## CmRuCu (space group Imma, orthorhombic)
r²SCAN results
states at the Fermi level: 0.67 per eV per atom

## amorphous In55Zn35Al10 oxide
r²SCAN+rVV10 results
remark: a learned potential made the glass; this method failed its lab check; its conductivities tend to be low
Allen-Feldman thermal conductivity (600 K): 0.847 W/(m K)

## SnAu₉Ag₂ (space group P4/mmm, tetragonal)
r²SCAN results
states at Fermi level with spin-orbit coupling: 0.36 per eV per atom

## CrCuSrSe₃ (space group P2₁/m, monoclinic)
r²SCAN results
distance to the next valence band of its spin: 0.01 eV

## cubic SnMg₂, Sc substitutional on Mg (ScMg), optimal growth conditions for forming the defect
r²SCAN with HSE06 band edges results
formation energy with Fermi level in mid gap: 0.45 eV

## Pt2CuGa (space group Fmmm)
GGA-PBEsol results
density of states within about 0.4 eV of the Fermi level: 0.254 states/eV per atom

## Ga₄BaSe₇ (space group Pmn2₁, orthorhombic)
r²SCAN+rVV10 results
band centre from the valence band top (filled shells, Se 4p): -2.22 eV

## CrAl₂S₄ (space group I-4, tetragonal)
r²SCAN with spin–orbit coupling results
magnetic anisotropy constant: 0.41 MJ/m³
magnetic anisotropy energy: 0.39 meV per magnetic atom

## Rh₃W₂B₅ (space group Imm2, orthorhombic)
r²SCAN results
states at the Fermi level per eV per atom of its element (W 5d): 0.53
states at the Fermi level per eV per atom of its element (Rh 4d): 0.59
states at the Fermi level per eV per atom of its element (B 2p): 0.10

## VNaCs₂H₆ (space group P-3m1, trigonal)
r²SCAN results
mean Bader charge (Cs): 0.81 e
mean Bader charge (Na): 0.82 e
mean Bader charge (V): 1.44 e
mean Bader charge (H): -0.65 e

## Ta₂Si (space group I4/mcm, tetragonal), Ru substitutional on Ta (RuTa), 1 of 16 replaced
HSE results
substitution energy: 0.40 eV

## SnZnSb₂ (space group I-42d, tetragonal), +1.6% strain applied along the [110] axis
HISS results
volume: 31.4 Å³/atom

## Ca₂H₃I (space group P-3m1, trigonal)
r²SCAN results
energy above hull: 33 meV/atom
cohesive energy: 3.02 eV/atom
density: 3.48 g/cm³
formation energy with spin-orbit coupling: -0.943 eV/atom

## Ba₂P₂Se₆ (space group P2₁/c, monoclinic)
r²SCAN+rVV10 results
bulk modulus: 29 GPa

## Au₄YSb (space group F-43m, cubic)
r²SCAN results
mean Bader charge (Y): 1.89 e
mean Bader charge (Au): -0.42 e
mean Bader charge (Sb): -0.22 e

## tetragonal CuAlTe₂(110)/tetragonal CuInSe₂(110), coincidence cell 3
r²SCAN+rVV10 with HSE06 band edges results
remark: this method missed its lab check
valence offset (film less substrate): 0.16 eV
conduction offset (film less substrate): 1.53 eV

## IrRu₂Nb₃ (space group Cmmm, orthorhombic)
r²SCAN results
nearest neighbours (Nb–Ru): 2.73 Å
nearest neighbours (Nb–Ir): 2.78 Å

## AgRu₂La₅ (space group I4/mcm, tetragonal)
r²SCAN results
reflectance (450 nm): 55 %
reflectance (550 nm): 59 %
reflectance (633 nm): 62 %
reflectance (650 nm): 62 %

## SnAcCaN₃ (space group Pmmn, orthorhombic)
r²SCAN results
field gradient Vzz (Sn): -6.16 ×10²¹ V/m²
field gradient's asymmetry (Sn): 0.99

## Au₂LaSrP₂ (space group P-3m1, trigonal)
r²SCAN results
remark: without LO-TO splitting
highest zone-center phonon: 243 cm-1

## Mo2Re2S3Te5 (space group P3m1), at 1.5 GPa
r²SCAN+rVV10 results
lattice constant a: 3.398 Å
lattice constant c: 26.12 Å
density: 8.257 g/cm³
mean distance to the nearest neighbour: 2.578 Å
shortest distance from Te to its first shell of neighbours: 2.678 Å
longest distance from Te to its first shell of neighbours: 2.710 Å

## PtNiCa₂P₂ (space group Pmc2₁, orthorhombic)
r²SCAN results
mean Bader charge (Ca): 1.42 e
mean Bader charge (Ni): -0.20 e
mean Bader charge (Pt): -0.91 e
mean Bader charge (P): -0.87 e

## ordered Hf₀.₅Zr₁.₅In (space group P-3m1, trigonal)
PET-OMat-S (machine-learned potential) results
lowest optical phonon at the zone centre (negative if imaginary): 49.45 cm⁻¹

## Ag2TeS3 (space group Cc), Ag on Te's site
r²SCAN with HSE06 band edges results
relaxation energy (electron capture at charge 0): 0.26 eV
mean phonon energy (electron capture at charge 0): 21 meV
emission width at 300 K (electron capture at charge 0): 0.28 eV